DFT results

Compound & Space group & Theory & States at Fermi level with spin-orbit coupling [per eV per atom] \\
\hline
NiInHfTe3 & P21/m & r²SCAN+rVV10 & 0.41 \\
La$_{3}$NTeSe & P2$_{1}$/m & r²SCAN+rVV10 & 0.33 \\
NbPd9Sb2 & P4/mmm & DFT-r2SCAN & 0.64 \\
AlMo$_{2}$W & P4$_{2}$/mmc & DFT-r2SCAN & 0.43 \\